Mg2Y3Sc, film, in (101) orientation,, film thickness ca. 14 Å, Miller indices {301} in the underlying tetragonal lattice, In substitution at the outermost Mg positions by HSE -> calculated band gap 0.00 eV
SrAlGaB2O7 (R3, rhombohedral), -1.5% isotropic strain within the (0001) plane by MACE-MPA-0 (machine-learned potential) -> lowest optical phonon at the zone centre (negative if imaginary) 16.45 cm⁻¹